First-principles data

CuSn4 [I4/mmm] | r2SCAN meta-GGA | formation energy 0.13 eV/atom
YCo3O6 [C2/m, no. 12], CB electrons | r2SCAN+U + SOC | highest power factor over relaxation time (300 K) 29 ×10¹⁰ W/(m K² s) | highest power factor over relaxation time (600 K) 56 ×10¹⁰ W/(m K² s) | highest power factor over relaxation time (900 K) 62 ×10¹⁰ W/(m K² s)
Hf3ZrAs4 [P3m1] | r2SCAN meta-GGA | electrons per atom (filled shells, Hf 5d) 3.1 | electrons per atom (filled shells, Zr 4d) 3.1 | band centre from the Fermi level (filled shells, Zr 4d) -3.12 eV | electrons per atom (filled shells, As 4s) 1.5 | band centre from the Fermi level (filled shells, As 4s) -12.07 eV | electrons per atom (filled shells, As 4p) 3.8
BaIrGe [P213, no. 198] | r2SCAN meta-GGA | interband ε2 (0.5 eV) 50 | interband ε2 (0.75 eV) 18 | interband ε2 (1 eV) 9.5 | interband ε2 (1.25 eV) 8.0 | interband ε2 (1.5 eV) 11 | interband ε2 (2 eV) 16
Gd2SCl4 [C2/c, no. 15] | r2SCAN meta-GGA | mean on site force constant (Gd) 125 N/m | mean on site force constant (S) 123 N/m | mean on site force constant (Cl) 65 N/m
Li2NiAl8 [P4/mmm] | r2SCAN meta-GGA | volume 15.6 Å³/atom
La2N2S [C2/c] | r2SCAN meta-GGA | shear modulus 54.6 GPa | Young's modulus 137 GPa | Poisson ratio 0.25 | density 5.86 g/cm³ | hydrostatic bulk modulus 90.4 GPa | universal anisotropy index 0.31
In4Se3S [Pmn21] | r2SCAN+rVV10 | exfoliation energy 11.7 meV/Å² | exfoliation energy 38 meV/atom | exfoliation energy from a better stacking 24.9 meV/Å² | layer ionisation energy 5.28 eV
LaMg [Imma], on the lattice of LaIn | optB88-vdW | density of states within about 0.2 eV of the Fermi level 1.013 states/eV per atom | mean Fermi velocity 3.040 10⁵ m/s
CaTiO(PO4) [C2/c, no. 15] | r2SCAN+U | Curie Weiss temperature -1.4 K
Fe(H2PO4)2·2H2O [P21/c] | r2SCAN+U+rVV10 | electrons per atom (filled shells, Fe 3d) 6.2 | band centre from the valence band top (filled shells, Fe 3d) -3.12 eV | electrons per atom (filled shells, H 1s) 0.4 | band centre from the valence band top (filled shells, H 1s) -9.13 eV | electrons per atom (filled shells, P 3p) 1.1 | band centre from the valence band top (filled shells, P 3p) -7.38 eV
ZrPd6Si4 [P-6m2, no. 187] | r2SCAN meta-GGA | bulk modulus 185 GPa
Cu4TiTe4 [I-42m, no. 121], +0.75% [110] uniaxial strain | r2SCAN meta-GGA | lowest optical phonon at the zone centre (negative if imaginary) 63.60 cm⁻¹ | mean electronic relative permittivity 11.82 | long-wavelength refractive index (mean over directions) 3.439
C26H32N10NiS2 [P-1, no. 2] | r2SCAN+rVV10 | electrons per atom (filled shells, H 1s) 0.7 | band centre from the valence band top (filled shells, H 1s) -6.62 eV | electrons per atom (filled shells, S 3p) 4.4 | band centre from the valence band top (filled shells, S 3p) -1.98 eV
AgAlGeO4 [I-4, no. 82] | r2SCAN meta-GGA | rms displacement at 298 K (Ag, c) 0.164 Å | rms displacement at 298 K (Ag, perpendicular to c) 0.116 Å | rms displacement at 298 K (Al, c) 0.090 Å | rms displacement at 298 K (Al, perpendicular to c) 0.082 Å | rms displacement at 298 K (Ge, c) 0.088 Å | rms displacement at 298 K (Ge, perpendicular to c) 0.085 Å
Rb2Pb2O3 [I213, no. 199] | r2SCAN meta-GGA | electron density of states mass 2.6 m_e | effective density of conduction states at 300 K 1.1e+20 per cm³ | distance to the next conduction band 0.00 eV | hole mass 0.40 m_e | hole density of states mass 0.38 m_e | effective density of valence states at 300 K 5.9e+18 per cm³
GaF3 [Cmcm, no. 63] | r2SCAN meta-GGA | highest polar longitudinal frequency 661 cm-1
NaH2SI [Pmma, no. 51] | r2SCAN+rVV10 | energy above hull 26 meV/atom | cohesive energy 2.74 eV/atom | density 2.61 g/cm³ | formation energy with spin-orbit coupling -0.663 eV/atom
SF6 [P-3m1, no. 164] | r2SCAN+rVV10 | density 2.92 g/cm³ | energy above competing phases -664 meV/atom | cohesive energy 3.16 eV/atom; vs measured: SF6 (phase not stated): density 2.51 g/cm³ (solid)
ThCu2Si2 [I4/mmm] | r2SCAN meta-GGA | states at Fermi level with spin-orbit coupling 0.26 per eV per atom
Sc3HfFe8 [R3m, no. 160] | r2SCAN meta-GGA | mean Bader basin volume (Sc) 11.0 Å³ | mean Bader basin volume (Hf) 15.2 Å³ | mean Bader basin volume (Fe) 15.7 Å³
Y2IrSn4 [Amm2] | r2SCAN meta-GGA | theoretical band gap with spin-orbit coupling 0.00 eV
Ag2Ni2O5 [Fmmm, no. 69] | r2SCAN+U | largest spin moment within a sphere 1.13 μB | best other order less best altermagnet -64 meV per magnetic atom
Pb3SnSe2Te2 [Cm] | HSE06 hybrid DFT | theoretical band gap 0.86 eV
BiTa7O19 [P-6c2], electrons | r2SCAN + SOC (remark: The electrons are so heavy that they may hop rather than move in bands, which the calculation assumes) | Seebeck coefficient at 300 K (doping 1e+18 per cm³) -642 μV/K | Seebeck coefficient at 300 K (doping 1e+19 per cm³) -444 μV/K | Seebeck coefficient at 300 K (doping 1e+20 per cm³) -246 μV/K | Seebeck coefficient at 300 K (doping 1e+21 per cm³) -54 μV/K
Bi7Nb3O18 [P1, no. 1], Bi self-interstitial (Bi(i)), in the growth regime where the defect forms most readily | r2SCAN with HSE06 band edges (remark: further charges may be stable) | formation energy with Fermi level at valence band top (charge +3) -3.97 eV | formation energy with Fermi level at valence band top (charge +1) 1.54 eV
SrMgPd2Ga [I-4m2, no. 119] | r2SCAN meta-GGA | formation energy -0.65 eV/atom
Fm-3m NaCl(100) on I4/mmm K2MgH4(001), fit 2 | r2SCAN+rVV10 | work of separation 0.167 J/m² | shortest distance across 2.67 Å | interface dipole -0.0604 eV
Sc2CBi [P63/mmc, no. 194] | DFT (PBEsol) | formation energy -0.73 eV/atom
Lu2MnS4 thiospinel | r2SCAN meta-GGA (remark: without LO-TO splitting) | highest zone-center phonon frequency 343 cm-1
Cr2B3 [Cmcm, no. 63] | MACE-MPA-0 (machine-learned potential) | shear modulus (Hill average) 213.4 GPa | Young's modulus (Hill average) 519.4 GPa | Poisson's ratio (Hill average) 0.217 | longitudinal speed of sound in a polycrystal 10.07 km/s | transverse speed of sound in a polycrystal 6.053 km/s | elastic Debye temperature 1006 K
Mg3Nb2O8 [Cmce, no. 64], N on the O site (NO), site (0, 0.0, 0.24), multiplicity 8, Wyckoff letter f | r2SCAN with HSE06 band edges | zero phonon line (electron capture at charge 0) 3.80 eV | relaxation energy (electron capture at charge 0) 1.11 eV | mean phonon energy (electron capture at charge 0) 68 meV | lower bound on the Huang Rhys factor (electron capture at charge 0) 16.2 | classical barrier to nonradiative capture (electron capture at charge 0) 1.64 eV | emission peak if radiative (electron capture at charge 0) 2.69 eV